{"compound": "Mg3MoP4", "space_group": "#31", "method": "TM", "cell volume V [Å³]": 372.2, "number of formula units Z": 2}
{"compound": "cobalt(II) selenide", "space_group": "#194", "method": "LDA", "cell volume V (Z = 2) [Å³]": 54.46}
{"compound": "PbSn2S3", "space_group": "P-3m1", "method": "mBEEF", "cell volume V (Z = 1) [Å³]": 152.4}
{"compound": "LiTiSi2O6", "space_group": "C2/c", "method": "r²SCAN", "cell volume V [Å³]": 425.2, "number of atoms in the cell": 40, "volume per atom [Å³]": 10.63}
{"compound": "silica", "space_group": "#46", "method": "PBEsol", "cell volume V (Z = 8) [Å³]": 436.8}
{"compound": "Mg5Lu", "space_group": "#123", "method": "PET-MAD-S 1.6 (machine-learned potential)", "cell volume V (6 atoms) [Å³]": 141.8}
{"compound": "Mg2HfN2", "space_group": "P-3m1", "method": "r2SCAN+rVV10", "cell volume V [Å³]": 66.65, "number of formula units Z": 1}
{"compound": "Co3Pd", "space_group": "#164", "method": "PBEsol", "cell volume V (Z = 4) [Å³]": 185.4, "volume per atom [Å³]": 11.59}
{"compound": "Co3Ag4Cu5", "space_group": "#156", "method": "EAM (force field)", "cell volume V [Å³]": 164.9, "number of atoms in the cell": 12}
{"compound": "Hf2FeCoAl8", "space_group": "#139", "method": "PBEsol", "cell volume V (Z = 2) [Å³]": 359.4, "volume per atom [Å³]": 14.98}
{"compound": "Ba5Sb2OS", "space_group": "#123", "method": "r²SCAN", "cell volume V (Z = 1) [Å³]": 330.5}
{"compound": "Al2B3As3Sb2", "space_group": "#44", "method": "LDA", "cell volume V (Z = 2) [Å³]": 369.3}
{"compound": "CsYSnS4", "space_group": "#2", "method": "HSEsol", "cell volume V (14 atoms) [Å³]": 420.8}
{"compound": "La2Sc3In2N7", "space_group": "R3m", "method": "PBEsol", "cell volume V (hexagonal axes, Z = 3) [Å³]": 560.3, "volume per atom [Å³]": 13.34}
{"compound": "Zr3V3Au2", "space_group": "#155", "method": "PBEsol", "cell volume V (hexagonal axes) [Å³]": 410.6, "number of atoms in the cell": 24, "volume per atom [Å³]": 17.11}
{"compound": "Au3Zn2", "space_group": "R-3m", "method": "PET-MAD-S 1.6 (machine-learned potential)", "cell volume V (hexagonal axes) [Å³]": 247.3, "number of atoms in the cell": 15}
{"compound": "HfSeS", "space_group": "#160", "method": "LDA", "cell volume V (hexagonal axes) [Å³]": 205.4, "number of atoms in the cell": 9, "volume per atom [Å³]": 22.82}
{"compound": "K4SnO", "space_group": "#216", "method": "r²SCAN", "cell volume V [Å³]": 3309, "number of formula units Z": 16}
{"compound": "Pt2PdTeSe5", "space_group": "#8", "method": "HSEsol", "cell volume V (18 atoms) [Å³]": 370.2, "volume per atom [Å³]": 20.57}
{"compound": "hexagonal palladium silicide", "method": "AM05", "cell volume V (9 atoms) [Å³]": 124.2}
{"compound": "Sn2V2CGe3", "space_group": "#25", "method": "PBEsol", "cell volume V [Å³]": 166.0, "number of atoms in the cell": 8}
{"compound": "K2TlF3", "space_group": "C2/m", "method": "r²SCAN", "cell volume V [Å³]": 473.3, "number of atoms in the cell": 24}
{"compound": "NaCo2SbO4", "space_group": "#129", "method": "PBE+U", "cell volume V (16 atoms) [Å³]": 247.0, "volume per atom [Å³]": 15.44}
{"compound": "NbAs", "space_group": "I41md", "method": "r²SCAN", "cell volume V (8 atoms) [Å³]": 141.9}
{"compound": "Ca2Pd3Sb2", "space_group": "#12", "method": "PET-MAD-S 1.6 (machine-learned potential)", "cell volume V (Z = 2) [Å³]": 303.6}
{"compound": "BaLaIr4Sn4", "space_group": "P4mm", "method": "PBE", "cell volume V (10 atoms) [Å³]": 230.1}
{"compound": "Pt4CuZn3", "space_group": "#139", "method": "SevenNet-l3i5 (machine-learned potential)", "cell volume V (16 atoms) [Å³]": 231.3, "volume per atom [Å³]": 14.46}
{"compound": "Sc6Fe2Si", "space_group": "#71", "method": "r²SCAN", "cell volume V (36 atoms) [Å³]": 710.6}
{"compound": "YScN2", "space_group": "#123", "method": "PET-MAD-S 1.6 (machine-learned potential)", "cell volume V [Å³]": 52.58, "number of atoms in the cell": 4}
{"compound": "MoWCr10", "space_group": "P-1", "method": "HISS", "cell volume V [Å³]": 142.4, "number of atoms in the cell": 12}
{"compound": "Sc2OsIr", "space_group": "Fm-3m", "method": "r²SCAN", "cell volume V [Å³]": 263.2, "number of atoms in the cell": 16}
{"compound": "hexagonal zinc selenide", "method": "PBEsol", "cell volume V [Å³]": 89.69, "number of formula units Z": 2}